Calculated properties

Task: estimate the r2SCAN meta-GGA result for LaRhSi2 (No. 63).
Answer: nearest neighbours (Rh–Si) 2.38 Å and nearest neighbours (La–Si) 3.22 Å

Q: What does r2SCAN meta-GGA give for ZrPd9Sn2 (No. 123)?
A: The interband ε2 (3 eV) is 14 and the interband ε2 (5 eV) is 7.0.